GaAlAg2Te4 (I-4)
functional: WC
unit cell volume: 482.1 Å³
number of formula units Z: 2

cadmium(II) telluride
functional: r2SCAN
unit cell volume (Z = 4): 282.0 Å³